DFT results

* Bi$_{2}$CaSrO$_{6}$ in No. 146: PET-MAD-S 1.6 (machine-learned potential) cell volume V (hexagonal axes) 456.3 Å³, number of formula units Z 3
* indium (In) in No. 139: PBEsol volume of the unit cell (2 atoms) 51.19 Å³
* Na$_{6}$Po$_{2}$O in No. 164: r2SCAN conventional cell volume 221.9 Å³, number of formula units Z 1
* ferric vanadate (FeVO$_{4}$) in No. 63: r2SCAN conventional cell volume (Z = 4) 284.4 Å³